Ba$_2$AgAuSb$_2$ (P-6m2) by r²SCAN+rVV10 → nearest neighbours (Ag–Sb) 2.77 Å, nearest neighbours (Au–Sb) 2.77 Å, nearest neighbours (Ba–Au) 3.61 Å
Tl$_2$Co(SO$_4$)$_2$·6H$_2$O (P2$_1$/c) by r²SCAN+U → nearest neighbours (H–O) 0.98 Å, nearest neighbours (S–O) 1.48 Å, nearest neighbours (Co–O) 2.05 Å, nearest neighbours (Tl–O) 2.78 Å
SrAcON (P4/mmm) by r²SCAN → nearest neighbours (Ac–O) 2.66 Å, nearest neighbours (Sr–N) 2.66 Å
IrPtGe$_2$ (P2$_1$/m) by r²SCAN → nearest neighbours (Ir–Ge) 2.44 Å, nearest neighbours (Pt–Ge) 2.51 Å
BaRh5As2 (Immm) by r²SCAN → nearest neighbours (Rh–As) 2.35 Å, nearest neighbours (Ba–As) 3.30 Å
Ti$_2$VPd (P4$_2$/mmc) by r²SCAN → nearest neighbours (Ti–Ti) 2.45 Å, nearest neighbours (V–V) 2.47 Å, nearest neighbours (Ti–Pd) 2.76 Å
Mg$_7$In (I4/mmm) by r²SCAN → nearest neighbours (Mg–In) 3.15 Å, nearest neighbours (Mg–Mg) 3.15 Å
Cs$_2$La$_2$Ti$_3$O$_{10}$ (Fmm2) by r²SCAN → nearest neighbours (Ti–O) 1.75 Å, nearest neighbours (La–O) 2.53 Å, nearest neighbours (Cs–O) 2.87 Å
DyCo₄B₄ (dysprosium cobalt boride) (P4₂/nmc) by r²SCAN → nearest neighbours (B–B) 1.75 Å, nearest neighbours (Co–B) 2.04 Å, nearest neighbours (Dy–Co) 2.81 Å
CdPtPuO$_6$ (P-31c) by r²SCAN → nearest neighbours (Pt–O) 2.01 Å, nearest neighbours (Pu–O) 2.08 Å, nearest neighbours (Cd–O) 2.29 Å
C$_7$H$_6$BNO$_2$ (P2$_1$/c) by r²SCAN+rVV10 → nearest neighbours (H–O) 0.98 Å, nearest neighbours (C–H) 1.08 Å, nearest neighbours (C–N) 1.16 Å, nearest neighbours (B–O) 1.35 Å, nearest neighbours (C–C) 1.39 Å
FeAt$_3$O$_9$ (P6$_3$) by r²SCAN → nearest neighbours (At–O) 1.95 Å, nearest neighbours (Fe–O) 2.00 Å
MgTe (Pmmn) by r²SCAN+rVV10 → nearest neighbours (Mg–Te) 2.76 Å
ScRhPdPt (Pmmm) by r²SCAN → nearest neighbours (Pd–Pt) 2.78 Å, nearest neighbours (Sc–Rh) 2.78 Å
Rb$_2$AgCuF$_8$ (Immm) by r²SCAN → nearest neighbours (Cu–F) 1.76 Å, nearest neighbours (Ag–F) 1.91 Å, nearest neighbours (Rb–F) 2.84 Å
NaBiP$_4$O$_{12}$ (P2$_1$/c) by r²SCAN → nearest neighbours (P–O) 1.49 Å, nearest neighbours (Na–O) 2.34 Å, nearest neighbours (Bi–O) 2.39 Å
MgZr3Ti (C2/m) by r²SCAN → nearest neighbours (Zr–Zr) 2.99 Å, nearest neighbours (Zr–Ti) 3.01 Å, nearest neighbours (Mg–Mg) 3.07 Å
RbBiF$_6$ (P4$_2$/mcm) by r²SCAN → nearest neighbours (Bi–F) 2.00 Å, nearest neighbours (Rb–F) 2.74 Å
Sc$_6$As$_3$TeS$_2$ (C2/m) by r²SCAN → nearest neighbours (Sc–As) 2.61 Å, nearest neighbours (Sc–S) 2.67 Å, nearest neighbours (Sc–Te) 2.87 Å
CsAg$_2$I$_3$ (Pnma) by r²SCAN+rVV10 → nearest neighbours (Ag–I) 2.81 Å, nearest neighbours (Cs–I) 3.81 Å
Na$_3$MnNp$_3$S$_8$ (R-3m) by r²SCAN → nearest neighbours (Mn–S) 2.65 Å, nearest neighbours (Np–S) 2.73 Å, nearest neighbours (Na–S) 2.88 Å
Ba$_4$Bi$_2$As (C2/m) by r²SCAN+rVV10 → nearest neighbours (Ba–As) 3.24 Å, nearest neighbours (Ba–Bi) 3.61 Å
Li$_3$TmBi$_2$Se$_6$ (C2/m) by r²SCAN → nearest neighbours (Li–Se) 2.81 Å, nearest neighbours (Tm–Se) 2.84 Å, nearest neighbours (Bi–Se) 2.92 Å
K₃La₂PrS₆ (potassium lanthanum praseodymium sulfide) (C2/m) by r²SCAN+rVV10 → nearest neighbours (Pr–S) 2.88 Å, nearest neighbours (La–S) 2.90 Å, nearest neighbours (K–S) 3.21 Å
La$_5$Mg$_4$Cu$_4$ (I4/m) by r²SCAN → nearest neighbours (Mg–Cu) 2.67 Å, nearest neighbours (La–Cu) 2.92 Å
Ti$_2$MoGa$_2$ (P4/mbm) by r²SCAN → nearest neighbours (Ga–Ga) 2.44 Å, nearest neighbours (Ti–Ga) 2.53 Å, nearest neighbours (Mo–Ga) 2.67 Å
HfPdZn$_{11}$ (C2/m) by r²SCAN → nearest neighbours (Zn–Zn) 2.52 Å, nearest neighbours (Pd–Zn) 2.53 Å, nearest neighbours (Hf–Zn) 3.03 Å
GdNi3Al9 (R32) by r²SCAN → nearest neighbours (Ni–Al) 2.31 Å, nearest neighbours (Gd–Al) 2.98 Å
Ba$_2$Au$_2$Zn$_3$ (C2/m) by r²SCAN → nearest neighbours (Au–Zn) 2.68 Å, nearest neighbours (Ba–Au) 3.35 Å
C$_6$H$_{14}$N$_2$O$_9$ (C2/c) by r²SCAN+rVV10 → nearest neighbours (H–O) 0.98 Å, nearest neighbours (H–N) 1.03 Å, nearest neighbours (C–H) 1.09 Å, nearest neighbours (C–O) 1.21 Å
ZnInF$_3$ (Cmcm) by r²SCAN+rVV10 → nearest neighbours (Zn–F) 2.02 Å, nearest neighbours (In–F) 2.44 Å
ThVB$_4$ (Cmmm) by r²SCAN → nearest neighbours (B–B) 1.71 Å, nearest neighbours (V–B) 2.37 Å, nearest neighbours (Th–B) 2.76 Å